1. La2AuAs in Cmcm, No. 63: r²SCAN+rVV10 V_zz at the As nucleus -0.59 ×10²¹ V/m², η_Q(As) 0.85, magnitude of the As quadrupole coupling constant 4.44 MHz, As NQR frequency ν_NQR (highest line) 2.47 MHz
2. Sr3NiAg in C2/m, No. 12: r²SCAN V_zz at the Ag nucleus -3.86 ×10²¹ V/m², η_Q(Ag) 0.01